First-principles data

Zn3S2Se (Immm, #71)
functional: r²SCAN
min. optical phonon freq. at Γ (imag. as negative): -43.94 cm^-1

ordered Hf0.5Ti0.5Ge2 (Amm2, #38)
functional: GGA-PBEsol
min. optical phonon freq. at Γ (imag. as negative): 92.84 cm^-1

carbon diselenide (Cmce, #64), P = 3 GPa
functional: rVV10
remark: doubtful: two programs disagree under rVV10
min. optical phonon freq. at Γ (imag. as negative): 50.46 cm^-1

ordered Ga0.75Al0.25Sb (P3m1, #156)
functional: GGA-PBEsol
min. optical phonon freq. at Γ (imag. as negative): 34.94 cm^-1
directionally averaged lattice thermal conductivity κ_L at room temperature: 23.91 W/m-K
κ_lat ⊥ c at room temperature: 25.09 W/m-K
κ_L along the c axis at room temperature: 21.56 W/m-K
orientation-averaged phonon thermal conductivity at room temperature for isotopically pure material: 24.37 W/m-K